Simulation summary

When the (110) surface plane of Mn₂Te₄Zn (Fd-3m) (ZnMnTe₂-terminated, with Te beneath) is calculated with r2SCAN+rVV10, the work function is 5.11 eV. When HfIr₃Mg₂ (Cmmm) is calculated with r²SCAN, the bulk modulus is 181 GPa. We ran r²SCAN on NiAs-type PtSn (P6₃/mmc) (under biaxial strain of -0.75% in the (0001) plane) and found that its density of states within about 0.2 eV of the Fermi level is 0.343 states/eV per atom, its mean Fermi velocity is 10.32 10⁵ m/s, its energy relative to the unstrained cell is 1.983 meV/atom and its mean in-plane stress, positive in tension is -2.131 GPa. When Be₄HgTe₅ (I-4m2) is calculated with HSE06, the calculated least direct gap is 2.23 eV and the calculated band gap with spin-orbit coupling is 1.65 eV.